DFT-r2SCAN gives Sr8Mg (space group I4/mmm) an energy above the convex hull of 37 meV atom⁻¹, a cohesive energy of 1.77 eV atom⁻¹, a DOS(EF) of 0.78 per eV per atom, a band value of the electronic specific heat coefficient of 16.56 mJ/(mol K²) and a ρ of 2.59 g/cm^3.
DFT-r2SCAN gives MnPd2Zn (space group No. 139) an energy above the convex hull of 4 meV atom⁻¹, a cohesive energy of 3.79 eV atom⁻¹, a DOS(EF) of 0.15 per eV per atom, a band value of the electronic specific heat coefficient of 1.44 mJ/(mol K²) and a ρ of 9.64 g/cm^3.
DFT-r2SCAN gives Sc2Co3Ga4 (space group No. 69) an energy above the convex hull of 78 meV atom⁻¹, a cohesive energy of 4.12 eV atom⁻¹, a DOS(EF) of 0.40 per eV per atom, a band value of the electronic specific heat coefficient of 8.46 mJ/(mol K²) and a ρ of 6.74 g/cm^3.
DFT-r2SCAN gives Y8CuAg2 (space group No. 12) an energy above the convex hull of 44 meV atom⁻¹, a cohesive energy of 3.99 eV atom⁻¹, a DOS(EF) of 0.91 per eV per atom, a band value of the electronic specific heat coefficient of 23.6 mJ/(mol K²) and a ρ of 5.44 g/cm^3.
DFT-r2SCAN predicts that Mn2Pt8P (space group No. 123) has an energy above the convex hull of 5 meV atom⁻¹, a cohesive energy of 5.55 eV atom⁻¹, a DOS(EF) of 0.57 per eV per atom, a band value of the electronic specific heat coefficient of 14.6 mJ/(mol K²), a ρ of 17.05 g/cm^3 and a formation energy with SOC of -0.497 eV atom⁻¹.
r2SCAN+rVV10 predicts that CuIrTe4 (space group No. 12) has an energy above the convex hull of 42 meV atom⁻¹, a cohesive energy of 3.79 eV atom⁻¹, a DOS(EF) of 0.38 per eV per atom, a band value of the electronic specific heat coefficient of 5.34 mJ/(mol K²), a ρ of 8.74 g/cm^3 and a formation energy with SOC of -0.161 eV atom⁻¹.
DFT-r2SCAN gives Ta15W (space group No. 221) an energy above the convex hull of 13 meV atom⁻¹, a cohesive energy of 7.97 eV atom⁻¹, a DOS(EF) of 1.20 per eV per atom, a band value of the electronic specific heat coefficient of 45.1 mJ/(mol K²), a ρ of 16.82 g/cm^3 and a formation energy with SOC of -0.010 eV atom⁻¹.
DFT-r2SCAN gives SrY3Co (space group Pm-3m) an energy above the convex hull of 97 meV atom⁻¹, a cohesive energy of 3.73 eV atom⁻¹, a DOS(EF) of 0.95 per eV per atom, a band value of the electronic specific heat coefficient of 11.20 mJ/(mol K²) and a ρ of 4.32 g/cm^3.
DFT-r2SCAN predicts that Ti3Pd4Au (space group Pmma) has an energy above the convex hull of 82 meV atom⁻¹, a cohesive energy of 4.78 eV atom⁻¹, a DOS(EF) of 0.63 per eV per atom, a band value of the electronic specific heat coefficient of 11.92 mJ/(mol K²), a ρ of 10.28 g/cm^3 and a formation energy with SOC of -0.547 eV atom⁻¹.
DFT-r2SCAN predicts that Ti3Au2 (space group No. 139) has an energy above the convex hull of 66 meV atom⁻¹, a cohesive energy of 4.56 eV atom⁻¹, a DOS(EF) of 0.48 per eV per atom, a band value of the electronic specific heat coefficient of 5.65 mJ/(mol K²), a ρ of 10.38 g/cm^3 and a formation energy with SOC of -0.400 eV atom⁻¹.
DFT-r2SCAN predicts that Fe2ZrGa (space group No. 51) has an energy above the convex hull of 107 meV atom⁻¹, a cohesive energy of 4.72 eV atom⁻¹, a DOS(EF) of 0.57 per eV per atom, a band value of the electronic specific heat coefficient of 5.36 mJ/(mol K²) and a ρ of 7.43 g/cm^3.
DFT-r2SCAN predicts that Sc12Ni5Ga (space group No. 71) has an energy above the convex hull of 3 meV atom⁻¹, a cohesive energy of 4.51 eV atom⁻¹, a DOS(EF) of 0.91 per eV per atom, a band value of the electronic specific heat coefficient of 38.3 mJ/(mol K²) and a ρ of 4.33 g/cm^3.
DFT-r2SCAN predicts that MgHfIr2 (space group No. 123) has an energy above the convex hull of 35 meV atom⁻¹, a cohesive energy of 6.45 eV atom⁻¹, a DOS(EF) of 0.21 per eV per atom, a band value of the electronic specific heat coefficient of 2.00 mJ/(mol K²), a ρ of 15.15 g/cm^3 and a formation energy with SOC of -0.864 eV atom⁻¹.
DFT-r2SCAN predicts that ScZrPdPt (space group F-43m) has an energy above the convex hull of 91 meV atom⁻¹, a cohesive energy of 5.84 eV atom⁻¹, a DOS(EF) of 0.81 per eV per atom, a band value of the electronic specific heat coefficient of 7.60 mJ/(mol K²), a ρ of 9.97 g/cm^3 and a formation energy with SOC of -0.960 eV atom⁻¹.
DFT-r2SCAN gives Mg5Co (space group No. 12) an energy above the convex hull of 88 meV atom⁻¹, a cohesive energy of 2.12 eV atom⁻¹, a DOS(EF) of 0.39 per eV per atom, a band value of the electronic specific heat coefficient of 5.46 mJ/(mol K²) and a ρ of 2.54 g/cm^3.
DFT-r2SCAN predicts that Ba4PuRu3O12 (space group R-3m) has an energy above the convex hull of 0.0 meV atom⁻¹, a cohesive energy of 5.60 eV atom⁻¹, a DOS(EF) of 0.18 per eV per atom, a band value of the electronic specific heat coefficient of 8.4 mJ/(mol K²), a ρ of 7.36 g/cm^3 and a formation energy with SOC of -2.395 eV atom⁻¹.
DFT-r2SCAN gives YZr2N3 (space group P-3m1) an energy above the convex hull of 9 meV atom⁻¹, a cohesive energy of 6.94 eV atom⁻¹, a DOS(EF) of 0.26 per eV per atom, a band value of the electronic specific heat coefficient of 3.66 mJ/(mol K²) and a ρ of 6.79 g/cm^3.
DFT-r2SCAN predicts that Sc2RuPtGa4 (space group Amm2) has an energy above the convex hull of 60 meV atom⁻¹, a cohesive energy of 4.67 eV atom⁻¹, a DOS(EF) of 0.62 per eV per atom, a band value of the electronic specific heat coefficient of 11.68 mJ/(mol K²), a ρ of 8.22 g/cm^3 and a formation energy with SOC of -0.746 eV atom⁻¹.
DFT-r2SCAN gives YCo2Ga3 (space group No. 191) an energy above the convex hull of 81 meV atom⁻¹, a cohesive energy of 4.06 eV atom⁻¹, a DOS(EF) of 0.45 per eV per atom, a band value of the electronic specific heat coefficient of 6.30 mJ/(mol K²) and a ρ of 7.42 g/cm^3.
DFT-r2SCAN gives W4SiB (space group No. 124) an energy above the convex hull of 40 meV atom⁻¹, a cohesive energy of 7.30 eV atom⁻¹, a DOS(EF) of 0.48 per eV per atom, a band value of the electronic specific heat coefficient of 6.72 mJ/(mol K²), a ρ of 16.08 g/cm^3 and a formation energy with SOC of -0.167 eV atom⁻¹.
r2SCAN+rVV10 predicts that BiInSe2 (space group No. 166) has an energy above the convex hull of 90 meV atom⁻¹, a cohesive energy of 3.08 eV atom⁻¹, a DOS(EF) of 0.03 per eV per atom, a band value of the electronic specific heat coefficient of 0.24 mJ/(mol K²), a ρ of 7.13 g/cm^3 and a formation energy with SOC of -0.392 eV atom⁻¹.
DFT-r2SCAN predicts that CuPd2S4 (space group No. 227) has an energy above the convex hull of 44 meV atom⁻¹, a cohesive energy of 3.74 eV atom⁻¹, a DOS(EF) of 0.60 per eV per atom, a band value of the electronic specific heat coefficient of 9.87 mJ/(mol K²) and a ρ of 5.47 g/cm^3.
DFT-r2SCAN gives Zr3Rh2Cu (space group No. 123) an energy above the convex hull of 63 meV atom⁻¹, a cohesive energy of 5.89 eV atom⁻¹, a DOS(EF) of 0.76 per eV per atom, a band value of the electronic specific heat coefficient of 10.74 mJ/(mol K²) and a ρ of 8.58 g/cm^3.
DFT-r2SCAN gives Ba2PdGa3Al4 (space group P-4m2) an energy above the convex hull of 67 meV atom⁻¹, a cohesive energy of 3.59 eV atom⁻¹, a DOS(EF) of 0.46 per eV per atom, a band value of the electronic specific heat coefficient of 10.9 mJ/(mol K²) and a ρ of 5.19 g/cm^3.